- lithium scandium gallium telluride (Li₂ScGaTe₄) (No. 82): PBEsol static dielectric constant 10
- SrAgSi2 (Cmcm): r2SCAN field gradient Vzz (Sr) -0.44 ×10²¹ V/m², field gradient's asymmetry (Sr) 0.35, quadrupole coupling size (Sr) 3.21 MHz, highest NQR line (Sr) 0.529 MHz, field gradient Vzz (Ag) 2.55 ×10²¹ V/m², field gradient's asymmetry (Ag) 0.84
- intermetallic VRhAu (No. 63): r2SCAN reflectance (450 nm) 61 %, reflectance (550 nm) 61 %, reflectance (633 nm) 63 %, reflectance (650 nm) 62 %
- cesium cadmium iodide (Cs₃CdI₅) (No. 62): r²SCAN+rVV10 hole mass (along c) 1.6 m_e, hole mass (along a) 5.5 m_e, hole mass (along b) 8.5 m_e
- amorphous Sn74Si10Al9W7 oxide: r²SCAN+rVV10 (remark: a learned potential made the glass) mean Born charge (Al) 2.96 e, mean Born charge (O) -1.98 e, mean Born charge (Si) 3.44 e, mean Born charge (Sn) 4.11 e, mean Born charge (W) 5.40 e
- C18H14O2Se2 (P-1): HSE06+D3(BJ) (remark: doubtful) electron effective mass 1.16 m_e
- lanthanum rhodium iridium boride (La₂Rh₃Ir₃B₄) (No. 10): r2SCAN computed band gap 0.0 eV
- cesium lead oxide (Cs₂PbO₂) (No. 2): r²SCAN+rVV10 shifted to the HSE06 gap refractive index at 589 nm (at 46° from b) 2.05, refractive index at 589 nm (at 44° from c) 2.06, refractive index at 589 nm (at 25° from a) 2.12
- LaAuSi2 (R-3m): PET-OMAD-S (machine-learned potential) (remark: doubtful: it relaxed to a cell whose proportions differ from the given one's by over 8%; without LO-TO splitting) highest zone-center phonon 254 cm-1
- BaZnAs₂O₇ (No. 14), electron carriers: r²SCAN+SOC highest power factor over relaxation time (300 K) 2.8 ×10¹⁰ W/(m K² s), highest power factor over relaxation time (600 K) 7.7 ×10¹⁰ W/(m K² s), highest power factor over relaxation time (900 K) 14 ×10¹⁰ W/(m K² s)
- hafnium aluminum silicide (Hf₂AlSi₂) (No. 71): HSEsol computed band gap 0.0 eV
- CsK2Bi2Br9 (P321): r²SCAN+rVV10 electron effective mass 0.44 m_e